Task: estimate the r2SCAN result for Nb<sub>14</sub>WGa [P4/mmm, No. 123].
Answer: states at the Fermi level 1.14 per eV per atom

Q: What does r2SCAN+rVV10 give for Pb6Sb2AsI3 [C2/m]?
A: The states at the Fermi level is 0.007 per eV per atom.

Q: What does r2SCAN give for La3Ir8Sn [R3m]?
A: The states at the Fermi level is 0.97 per eV per atom.

Task: estimate the r2SCAN result for Nb5Ru6Ge [Immm].
Answer: states at the Fermi level 0.76 per eV per atom

Task: estimate the r2SCAN result for YTi<sub>3</sub>Fe<sub>8</sub> [R3m, No. 160].
Answer: states at the Fermi level 0.57 per eV per atom

Q: What does r2SCAN give for Hf<sub>3</sub>Zr<sub>4</sub>Fe<sub>2</sub> [P-1, No. 2]?
A: The states at the Fermi level is 0.98 per eV per atom.

Task: estimate the r2SCAN result for Mn<sub>2</sub>NiSi [F-43m, No. 216].
Answer: states at the Fermi level 0.61 per eV per atom

Task: estimate the r2SCAN result for HfNiIrGa [I-4m2, No. 119].
Answer: states at the Fermi level 0.33 per eV per atom

Q: What does r2SCAN give for ordered CeSn<sub>0.75</sub>Si<sub>0.25</sub> [Pm, No. 6]?
A: The states at the Fermi level is 0.36 per eV per atom.

Q: What does r2SCAN give for Zr<sub>6</sub>RhGa [R-3, No. 148]?
A: The states at the Fermi level is 1.10 per eV per atom.

Q: What does r2SCAN+rVV10 give for Rb<sub>4</sub>Zn<sub>7</sub>As<sub>7</sub> [Cmcm, No. 63]?
A: The states at the Fermi level is 0.098 per eV per atom.

Task: estimate the r2SCAN result for L12 YPt3 [Pm-3m].
Answer: states at the Fermi level 0.72 per eV per atom

Q: What does r2SCAN give for ScPd<sub>6</sub>Al [P4/mmm, No. 123]?
A: The states at the Fermi level is 0.71 per eV per atom.

Task: estimate the r2SCAN result for Pd<sub>12</sub>Ga<sub>3</sub>Sn [P4/mmm, No. 123].
Answer: states at the Fermi level 0.73 per eV per atom

Q: What does r2SCAN give for Pt<sub>2</sub>B [Pnnm, No. 58]?
A: The states at the Fermi level is 0.20 per eV per atom.

Q: What does r2SCAN give for LaRhGa<sub>4</sub>Ge<sub>2</sub> [P4/mmm, No. 123]?
A: The states at the Fermi level is 0.29 per eV per atom.